Calculated properties

DFT-PBEsol gives scandium(III) selenide in Immm an energy per atom referenced to the R3̄ structure of 5.30 meV per atom.
RPBE predicts that the (001) surface of TiTa2Nb2 in I4/mmm has an E_ads(N) from RPBE of -2.59 eV.
DFT (LDA) gives Sc2PdAg in Immm an electronic DOS in a window of about ±0.4 eV centered on the Fermi energy of 0.868 states/eV per atom.
DFT-HSE06 gives potassium strontium chromium oxide (KSrCrO₄) in Pnma a computed minimum direct energy gap of 2.09 eV.
DFT-r2SCAN predicts that thallium lead tantalum oxide (TlPb₂TaO₆) in C2/m has a r2SCAN Eg w/o SOC of 1.75 eV.
DFT-HSE06 predicts that potassium sodium thallium bromide (KNaTl₂Br₄) in P2/m has a computed energy band gap of 3.89 eV.
DFT-r2SCAN gives strontium palladium fluoride (SrPdF₄) in I4/mcm (at 300 K) a phonon frequency below which 50% of the heat is carried for a grain size of 100 nm of 60 cm-1 and a phonon frequency below which 90% of the heat is carried for a grain size of 100 nm of 147 cm-1.
BEEF-vdW predicts that hafnium zirconium tantalum nitride (HfZr₃Ta₄N₄) in I4mm has an electronic DOS in a window of about ±0.4 eV centered on the Fermi energy of 0.468 states/eV per atom and an E_mix (ref. ZrTaN and HfTaN, both P4/nmm) of 1.231 meV per atom.
DFT-r2SCAN gives Co3Si in Cmcm an elastic constant C11 of 337 GPa, an elastic constant C12 of 217 GPa, an elastic constant C13 of 181 GPa, an elastic constant C22 of 321 GPa, an elastic constant C23 of 118 GPa and an elastic constant C33 of 368 GPa.
r²SCAN+U, with HSE06's ε∞ predicts that Y2W2O7 in I41/a has a static dielectric constant of 24.4.
DFT-r2SCAN predicts that strontium cadmium technetium oxide (SrCdTc₂O₈) in I4̄ has an E above hull of 39 meV per atom, an atomisation energy per atom of 5.03 eV/atom and a density of 5.36 g cm⁻³.
r²SCAN+rVV10 gives Na4 Po1 S1 in I4₁/amd a Na–S nearest-neighbor distance of 2.89 Å and a Na–Po nearest-neighbor distance of 3.13 Å.
HSE06 + SOC predicts that electrons in TlH2PO4 in P21/c has a thermopower at 600 K for a doping level of 1e+18 cm⁻³ of -646 uV/K, a thermopower at 600 K for a doping level of 1e+19 cm⁻³ of -448 uV/K, a thermopower at 600 K for a doping level of 1e+20 cm⁻³ of -250 uV/K and a thermopower at 600 K for a doping level of 1e+21 cm⁻³ of -76 uV/K.
r²SCAN+rVV10 gives Si₀.₈₈B₀.₁₂Ox glass (remark: a learned potential made the glass; the cells have voids) a harmonic phonon specific heat at 100 K of 0.265 kJ/(kg K), a harmonic phonon specific heat at 150 K of 0.413 kJ/(kg K), a harmonic phonon specific heat at 200 K of 0.541 kJ/(kg K), a harmonic phonon specific heat at 250 K of 0.650 kJ/(kg K), a harmonic phonon specific heat at room temperature of 0.743 kJ/(kg K) and a harmonic phonon specific heat at 400 K of 0.888 kJ/(kg K).
r²SCAN + SOC gives CB electrons in barium scandium sulfide (Ba₃Sc₂S₆) in I4/mmm a thermopower at 900 K for a doping level of 1e+18 cm⁻³ of -619 uV/K, a thermopower at 900 K for a doping level of 1e+19 cm⁻³ of -422 uV/K, a thermopower at 900 K for a doping level of 1e+20 cm⁻³ of -225 uV/K and a thermopower at 900 K for a doping level of 1e+21 cm⁻³ of -77 uV/K.
DFT-r2SCAN gives the (010) face of ruthenium silicide (Ru₅Si₃) in Pbam (outermost layer a half-occupied layer of RuSi, subsurface Ru) a surface energy of 2.49 J/m2.